Calculated properties

crystal, symmetry, system, method, remark, result
CsSrNbS4, "P2_1/m, no. 11", -, r²SCAN+rVV10, elastically unstable, C11 38.7 GPa; C12 9.7 GPa; C13 13.9 GPa; C22 39.2 GPa; C23 9.0 GPa; C33 37.5 GPa
In6GaP7, "R3m, no. 160", -, r²SCAN, -, mean atomic volume 25.0 Å³ per atom
RbTl2CuCl5, "I422, no. 97", -, r²SCAN+U+rVV10, -, heat of formation -1.27 eV atom⁻¹
RhBi2, P-1, -, HSE06 with spin–orbit coupling, -, zero-doping Seebeck coefficient at 300 K in the third most conductive principal direction 31 uV/K; zero-doping Seebeck coefficient at 600 K in the third most conductive principal direction 44 uV/K; zero-doping Seebeck coefficient at 900 K in the third most conductive principal direction 39 uV/K
ScCuSi, "P-62m, no. 189", -, r²SCAN, -, calculated energy gap 0.00 eV
RbNb3O8, "Pmmn, no. 59", -, HSE, -, "calculated smallest direct band-gap energy Eg,dir 4.36 eV; calculated electronic band gap Eg with SOC included 4.09 eV"
Cu2SO4 (copper(I) sulfate), "Fddd, no. 70", -, r²SCAN+rVV10, -, average self-force constant of Cu 132 N/m; average self-force constant of S 1149 N/m; average self-force constant of O 359 N/m
Sn2C3, "I-4m2, no. 119", -, GGA-PBEsol, -, lowest ω_opt(Γ) (< 0 if imaginary) -572.7 cm-1
MgRh5, R32, +1.2% biaxial strain in the (0001) plane, r²SCAN, -, lowest ω_opt(Γ) (< 0 if imaginary) 91.79 cm-1
Ba2TiSnO6, "Fm-3m, no. 225", -, GW (G0W0@r²SCAN), -, calculated energy gap 4.89 eV
IrCoSi2, Pmn21, -, PET-OMat-S (machine-learned potential), -, lowest ω_opt(Γ) (< 0 if imaginary) 108.3 cm-1
Y2Re3Al, "P6_3/mmc, no. 194", -, r²SCAN, -, distance between nearest rhenium atoms 2.61 Å; distance between the nearest rhenium and aluminum atoms 2.76 Å; distance between the nearest yttrium and rhenium atoms 3.14 Å
K2AgAuTe2, "P-6m2, no. 187", -, r²SCAN+rVV10, -, vibrational Helmholtz energy A_vib at 50 K 16 meV atom⁻¹; vibrational Helmholtz energy A_vib at 100 K 7 meV atom⁻¹; vibrational Helmholtz energy A_vib at 200 K -26 meV atom⁻¹; vibrational Helmholtz energy A_vib at 298 K -70 meV atom⁻¹; vibrational Helmholtz energy A_vib at 600 K -250 meV atom⁻¹; vibrational Helmholtz energy A_vib at 1000 K -549 meV atom⁻¹
Rb4AuICl2, "P2/m, no. 10", -, r²SCAN+rVV10, -, mean atomic volume 39.6 Å³ per atom
ordered Mg0.75Hg0.25S, "Pmn2_1, no. 31", -, GW (G0W0@r²SCAN), -, "calculated smallest direct band-gap energy Eg,dir 3.88 eV; quasiparticle residue at the top of the valence band 0.77; Z_CBM 0.81; calculated electronic band gap Eg with SOC included 3.87 eV; calculated direct band gap with SOC 3.87 eV"
VNiPt2, Pmmn, -, r²SCAN, -, electric field gradient Vzz at V 1.86 ×10²¹ V/m²; ηQ(V) 0.04; abs(CQ) for V 2.34 MHz; highest zero-field quadrupole resonance frequency of the V nuclei 0.501 MHz; electric field gradient Vzz at Ni 2.61 ×10²¹ V/m²; ηQ(Ni) 0.62